{"compound": "Ta3Mo5", "space_group": "P-4m2", "method": "r2SCAN meta-GGA", "cell volume per atom [Å³/atom]": 16.4}
{"compound": "tetragonal Co2AgAl intermetallic", "space_group": "P4/mmm, tetragonal", "method": "EAM (force field)", "cell volume per atom [Å³/atom]": 14.2}